Calculated properties

With DFT-r2SCAN, we obtain for orthorhombic Ba₅Ga₂Si₂ (space group Ima2) a root-mean-square Fermi velocity of 1.86 ×10⁵ m/s and a highest plasma frequency ωp in any direction of 1.30 eV.